Calculated properties

CuAg2PO4 (No. 2)
functional: r²SCAN+rVV10
atomic volume: 12.9 A^3/atom

TaRh3Sr8O16 (No. 82)
functional: DFT-r2SCAN
DOS at E_F: 0.24 per eV per atom

ZrMgLa2O (No. 123)
functional: DFT-r2SCAN
V_zz(La): 6.27 ×10²¹ V/m²
asymmetry parameter of the electric field gradient at La: 0.02
magnitude of the La quadrupole coupling constant: 31.2 MHz
highest La NQR frequency: 6.69 MHz
V_zz(Mg): 0.47 ×10²¹ V/m²
asymmetry parameter of the electric field gradient at Mg: 0.00

C6H5Cu2N5 (No. 14), O substituting for N (ON), 4e Wyckoff site, (x, y, z) = (0.29, 0.06, 0.78)
functional: r²SCAN+rVV10 with HSE06 band edges
remark: further charges may be stable
number of unpaired electrons in the +1 charge state: 0.00
number of unpaired electrons in the 0 charge state: 1

NbS2Cl2 (No. 12)
functional: r²SCAN+rVV10
Nb root mean square displacement (1D RMSD) at 0 K: 0.035 Å
S root mean square displacement (1D RMSD) at 0 K: 0.053 Å
Cl root mean square displacement (1D RMSD) at 0 K: 0.053 Å

Sb4O10SH2 (No. 29), F substituting for O (FO), 4a site (0.12, 0.49, 0.59), in equilibrium with the host's decomposition products
functional: r²SCAN with HSE06 band edges
remark: further charges may be stable
charge-state +1 formation energy (E_F at the VB maximum): -1.43 eV
charge-state 0 formation energy (E_F at the VB maximum): 1.88 eV
charge-state -1 formation energy (E_F at the VB maximum): 4.65 eV

VAl2GaO6 (No. 146)
functional: r²SCAN+U
largest spin magnetic moment in an atom-centered sphere: 1.53 μ_B

wurtzite ZnO, In-Mg pair (InZn–MgZn)
functional: DFT-r2SCAN
E_rel (lowest found at r = 4.56 Å, q = +1, zero at the nearest pair): -0.02 eV

Ga2SO9TeH2 (No. 11)
functional: r²SCAN+rVV10 shifted to the HSE06 gap
absorption threshold for vertical transitions at α = 1 μm⁻¹: 6.08 eV
calculated optical absorption onset relative to E_g: 0.03 eV
absorption threshold for vertical transitions at α = 10 μm⁻¹: 6.13 eV
direct optical absorption coefficient α at λ = 589 nm: 0.00 per μm
theoretical maximum power conversion efficiency of a 0.5 μm thick solar cell from direct absorption: 0.0 %

cubic ScF3
functional: RPBE
c33: 211 GPa
c44: 19.0 GPa
c66: 19.0 GPa

Hf2Pt2In (P4/mbm)
functional: DFT-r2SCAN
mean imaginary dielectric constant ε₂ due to interband transitions at wavelengths of 800 to 2500 nm: 34

Cu2HgSnSeS3 (Cm), Al on Sn's site, in the growth that favours it most
functional: r²SCAN with HSE06 band edges
charge-state 0 formation energy (E_F at the VB maximum): 0.91 eV
charge-state -1 formation energy (E_F at the VB maximum): 0.96 eV